DFT results

Calculations on Sr3Zr2O7 [I4/mmm] with r2SCAN shifted to the HSE06 gap yield a refractive index for 589 nm light polarised normal to the c axis of 1.96 and a nc(589 nm) of 1.98.
Calculations on Ca2PbSe3 [No. 71] with r2SCAN+rVV10 shifted to the HSE06 gap yield a refractive index at 589 nm for light polarized along a of 2.83, a refractive index for 589 nm light polarised parallel to the b-axis of 3.55 and a nc(589 nm) of 2.86.
With r2SCAN+rVV10 shifted to the HSE06 gap, we obtain for K2NpS3 [C2/m] an index of refraction at 589 nm for light polarized perpendicular to the ab-plane of 2.11, a refractive index for 589 nm light polarised parallel to the b-axis of 2.29 and a refractive index at 589 nm for light polarized along a of 2.37.
With r2SCAN+U shifted to the HSE06 gap, we obtain for K2VH2F8 [No. 14] a refractive index for 589 nm light polarised parallel to the b-axis of 1.43, a refractive index at 6° from [001] at a wavelength of 589 nm of 1.46 and a refractive index (589 nm, nearly ⊥ bc plane) of 1.48.
Calculations on Li7Mn5O12 [No. 2] with r2SCAN+U shifted to the HSE06 gap yield a refractive index at 17° from [001] at a wavelength of 589 nm of 2.10, a refractive index at 589 nm for light polarized at 57° to b of 2.24 and an index of refraction at 589 nm along a principal axis tilted 28° from a of 2.35.
Calculations on Na2MnGeSe4 [I-4] with r2SCAN+rVV10 shifted to the HSE06 gap yield a refractive index for 589 nm light polarised normal to the c axis of 2.50 and a nc(589 nm) of 2.38.
Calculations on CdBeBr4 [No. 112] with r2SCAN+rVV10 shifted to the HSE06 gap yield a refractive index for 589 nm light polarised normal to the c axis of 1.90 and a nc(589 nm) of 1.89.
Calculations on Li2HfI6 [No. 148] with r2SCAN shifted to the HSE06 gap + spin-orbit coupling yield a refractive index for 589 nm light polarised normal to the c axis of 2.38 and a nc(589 nm) of 2.36.
Calculations on yttrium titanium tantalate [No. 14] with r2SCAN shifted to the HSE06 gap yield a refractive index at 24° from [001] at a wavelength of 589 nm of 2.11, an index of refraction at 589 nm along a principal axis tilted 24° from a of 2.15 and a refractive index for 589 nm light polarised parallel to the b-axis of 2.22.
With r2SCAN+rVV10 shifted to the HSE06 gap, we obtain for CsZnInCl4 [No. 11] a refractive index at 6° from [001] at a wavelength of 589 nm of 1.91, a refractive index for 589 nm light polarised parallel to the b-axis of 1.91 and a refractive index (589 nm, nearly ⊥ bc plane) of 1.95.
With r2SCAN+rVV10 shifted to the HSE06 gap, we obtain for C11H16ClNO2 [No. 2] a refractive index at 31° from [001] at a wavelength of 589 nm of 1.59, an index of refraction at 589 nm along a principal axis tilted 25° from a of 1.74 and a refractive index at 589 nm for light polarized at 45° to b of 1.83.
With r2SCAN+U shifted to the HSE06 gap, we obtain for RbKUF6 [No. 163] a refractive index for 589 nm light polarised normal to the c axis of 1.43 and a nc(589 nm) of 1.41.
Calculations on Cs2Sn(NH2)6 [No. 147] with r2SCAN+rVV10 shifted to the HSE06 gap yield a refractive index for 589 nm light polarised normal to the c axis of 1.79 and a nc(589 nm) of 1.74.
With r2SCAN shifted to the HSE06 gap + spin-orbit coupling, we obtain for FrAcPo2 [No. 166] a refractive index for 589 nm light polarised normal to the c axis of 3.26 and a nc(589 nm) of 2.95.
With r2SCAN+rVV10 shifted to the HSE06 gap, we obtain for barium zirconium sulfide [No. 9] a refractive index at 26° from [001] at a wavelength of 589 nm of 2.82, a refractive index for 589 nm light polarised parallel to the b-axis of 2.50 and an index of refraction at 589 nm along a principal axis tilted 16° from a of 2.84.
Calculations on Cs4RbReO6 [No. 12] with r2SCAN shifted to the HSE06 gap yield an index of refraction at 589 nm along a principal axis tilted 11° from a of 2.04, a refractive index for 589 nm light polarised parallel to the b-axis of 2.05 and a refractive index at 11° from [001] at a wavelength of 589 nm of 2.07.
With r2SCAN+rVV10 shifted to the HSE06 gap, we obtain for CsHg3Cl7 [No. 12] an index of refraction at 589 nm along a principal axis tilted 40° from a of 1.83, a refractive index for 589 nm light polarised parallel to the b-axis of 1.96 and a refractive index at 36° from [001] at a wavelength of 589 nm of 2.15.
Calculations on KTeOF3 [P42/n] with r2SCAN shifted to the HSE06 gap yield a refractive index for 589 nm light polarised normal to the c axis of 1.67 and a nc(589 nm) of 1.68.
With r2SCAN shifted to the HSE06 gap + spin-orbit coupling, we obtain for Bi2Te2S [No. 11] an index of refraction at 589 nm along a principal axis tilted 3° from a of 3.00, a refractive index for 589 nm light polarised parallel to the b-axis of 4.20 and a refractive index (589 nm, nearly ⊥ ab plane) of 4.77.
Calculations on NaAc(CO3)2 [Pmc21] with r2SCAN shifted to the HSE06 gap yield a refractive index at 589 nm for light polarized along a of 1.73, a refractive index for 589 nm light polarised parallel to the b-axis of 1.70 and a nc(589 nm) of 1.60.
Calculations on Li2CaNpS4 [I-4m2] with r2SCAN shifted to the HSE06 gap yield a refractive index for 589 nm light polarised normal to the c axis of 2.51 and a nc(589 nm) of 2.56.
With r2SCAN+rVV10 shifted to the HSE06 gap, we obtain for CsSmHgTe3 [No. 63] a refractive index at 589 nm for light polarized along a of 3.24, a refractive index for 589 nm light polarised parallel to the b-axis of 2.93 and a nc(589 nm) of 3.32.
With r2SCAN shifted to the HSE06 gap, we obtain for BaSiF6 [R-3m] a refractive index for 589 nm light polarised normal to the c axis of 1.46 and a nc(589 nm) of 1.48.
With r2SCAN+U shifted to the HSE06 gap, we obtain for CaNi2TeO6 [No. 146] a refractive index for 589 nm light polarised normal to the c axis of 2.01 and a nc(589 nm) of 1.99.
Calculations on SrCa2MnCl8 [No. 10] with r2SCAN+U+rVV10 shifted to the HSE06 gap yield an index of refraction at 589 nm along a principal axis tilted 12° from a of 1.71, a refractive index at 11° from [001] at a wavelength of 589 nm of 1.72 and a refractive index for 589 nm light polarised parallel to the b-axis of 1.74.
Calculations on NaCaPuF6 [No. 143] with r2SCAN shifted to the HSE06 gap yield a refractive index for 589 nm light polarised normal to the c axis of 1.53 and a nc(589 nm) of 1.55.
Calculations on C7H5Br2NO2 [No. 2] with r2SCAN+rVV10 shifted to the HSE06 gap yield an index of refraction at 589 nm along a principal axis tilted 40° from a of 1.57, a refractive index at 589 nm for light polarized at 9° to b of 2.06 and a refractive index at 40° from [001] at a wavelength of 589 nm of 2.25.
With r2SCAN+rVV10 shifted to the HSE06 gap, we obtain for Cs2RhCl4F2 [No. 12] a refractive index at 589 nm normal to the bc plane of 1.53, a nc(589 nm) of 1.83 and a refractive index for 589 nm light polarised parallel to the b-axis of 1.91.
Calculations on 6H hexagonal perovskite Ba3Cr2MoO9 with r2SCAN+U shifted to the HSE06 gap yield a refractive index for 589 nm light polarised normal to the c axis of 2.57 and a nc(589 nm) of 2.66.
With r2SCAN+rVV10 shifted to the HSE06 gap, we obtain for C12H17BO4S [No. 2] an index of refraction at 589 nm along a principal axis tilted 57° from a of 1.55, a refractive index at 589 nm for light polarized at 21° to b of 1.76 and an index of refraction at 589 nm along a principal axis tilted 33° from a of 1.81.
Calculations on C20H24Cd2Cl4N2O4 [No. 2] with r2SCAN+rVV10 shifted to the HSE06 gap yield an index of refraction at 589 nm along a principal axis tilted 22° from a of 1.66, a refractive index at 19° from [001] at a wavelength of 589 nm of 1.90 and a refractive index at 589 nm for light polarized at 46° to b of 2.05.
With r2SCAN shifted to the HSE06 gap, we obtain for BaIrH5 [Pna21] a refractive index at 589 nm for light polarized along a of 2.30, a refractive index for 589 nm light polarised parallel to the b-axis of 2.27 and a nc(589 nm) of 2.35.